Computed values

At the rigid-ion Morse (force field) level, MgZn2O3 (Cmc21) shows a unit cell volume (Z = 4) of 282.7 Å³ and a volume per atom of 11.78 Å³.
At the BEEF-vdW level, Hf3Te2Se (C2/m) shows a volume of the conventional unit cell of 601.2 Å³, a number of atoms in the cell of 24 and a volume per atom of 25.05 Å³.
At the DFT-r2SCAN level, D024 HfPt3 shows a unit cell volume (16 atoms) of 257.4 Å³ and a volume per atom of 16.09 Å³.
According to vdW-DF3-opt2, ordered Zr0.5Ti0.25Hf0.25N (P3m1) has a cell volume V of 90.00 Å³ and a number of atoms in the cell of 8.
At the DFT-r2SCAN level, CuFe2O4 (R3m) shows a unit-cell volume (hexagonal axes, 42 atoms) of 438.9 Å³.
At the DFT-HSE06 level, Cs2Pt3Se4 (Fmmm) shows a volume of the unit cell of 1104 Å³ and a number of atoms in the cell of 36.
At the vdW-DF3-opt2 level, La4Zn3Ga (R-3m) shows a unit cell volume (hexagonal axes) of 618.6 Å³ and a number of atoms in the cell of 24.
According to MACE-MPA-0 (machine-learned potential), D022 VAl3 (I4/mmm) has a cell volume V of 113.8 Å³, a number of formula units Z of 2 and a volume per atom of 14.23 Å³.